Computed values

PET-OMAD-S (machine-learned potential) run on Ti4CN3 [Cmmm] finished: min. optical phonon freq. at Γ (imag. as negative) = 223.5 cm-1, average linear CTE at room temperature = 6.076 ppm/°C, Grüneisen coefficient at a temperature of 300 K = 1.651, isobaric heat capacity at room temperature = 142.32 J/(mol K), standard entropy at 298.15 K = 108.48 J/(mol K)
PBEsol+DMFT run on CrV3P4 [Pm, #6], cell parameters taken from CrMn3P4 finished: electronic specific-heat coefficient γ = 14.536 mJ/(mol K²)
DFT-r2SCAN run on HfNiCuAl [P-3m1, #164] finished: E above hull = 7 meV/atom, atomisation energy per atom = 5.14 eV per atom, total DOS at the Fermi energy = 0.44 per eV per atom, unrenormalised electronic heat capacity coefficient = 4.16 mJ/(mol K²), ρ = 9.32 g cm⁻³, spin-orbit-corrected formation energy per atom = -0.518 eV per atom
DFT-r2SCAN run on CaEuRh2In4 [Amm2, #38] finished: E above hull = 2 meV/atom, atomisation energy per atom = 3.74 eV per atom, total DOS at the Fermi energy = 0.60 per eV per atom, unrenormalised electronic heat capacity coefficient = 11.36 mJ/(mol K²), ρ = 7.89 g cm⁻³
DFT-r2SCAN run on Sr2CuAu3Zn4 [P-4m2, #115] finished: E above hull = 35 meV/atom, atomisation energy per atom = 2.82 eV per atom, total DOS at the Fermi energy = 0.41 per eV per atom, unrenormalised electronic heat capacity coefficient = 9.6 mJ/(mol K²), ρ = 8.77 g cm⁻³, spin-orbit-corrected formation energy per atom = -0.467 eV per atom
PBEsol+DMFT run on V2WSi6 [C222] finished: electronic specific-heat coefficient γ = 12.483 mJ/(mol K²)
r²SCAN, harmonic, at constant volume run on Er4GaS2 [Cmcm, #63] finished: constant-volume heat capacity at 298 K (r2SCAN, harmonic approximation) = 163.8 J/(mol K)
r²SCAN, harmonic, at constant volume run on Pb15MgTe16 [Im-3m] finished: constant-volume heat capacity at 298 K (r2SCAN, harmonic approximation) = 790 J/(mol K)